Calculated properties

orthorhombic TiCu3La6Sr2O16 in #65 was studied in r2SCAN, where its gap slope with pressure equals -1.0 meV/GPa, its calculated gap slope with log volume equals 0.15 eV, its calculated least direct gap slope with log volume equals 0.15 eV, its log moment slope with log volume equals 0.29 and its hydrostatic bulk modulus equals 150 GPa.